Calculated properties

compound	symmetry	case	functional	result
ZrRh4Zn2Ge	P4/mmm	-	DFT (r2SCAN)	reflection dip wavelength λ_dip 670 nm; reflectivity at the bottom of the spectral dip 48 %
YScFe2CoIr	Cm	compare: mixture	RPBE	RPBE equilibrium volume 16.25 Å3/atom; ΔEf (RPBE) -0.407 eV/atom; maximum atomic moment m_max at the RPBE level 2.45 μB